crystal, space group, system, theory, calculated energy band gap [eV], experimental value
tetragonal Sr2ZnN2, I4/mmm, at 20 GPa, PBEsol, 0.3, -
wurtzite GaN, P63mc, -3% uniaxial strain along [0001], GW (G0W0 from PBE), 3.2, "unstrained GaN (hexagonal, P63mc): band gap = 3.4 eV"
orthorhombic Li5TaS4Cl2, Amm2, -, HSE06, 3.4, -
rhombohedral KSrCl3, R-3, -, DD-r2SCANH with spin-orbit coupling, 9.0, -
orthorhombic Hf2GeN2I4, Amm2, -, r2SCAN+D4, 1.3, -
perovskite CsCdF3, -, -1% biaxial strain in the (001) plane, HSE06@PBE, 5.2, -
wurtzite CdO, -, -, HSE06, 1.1, "CdO (Fm-3m): optical gap = 2.1 eV (mostly optical values, may exceed electronic gap)"
trigonal AcSbSiO6, P312, -, HSE06, 5.5, -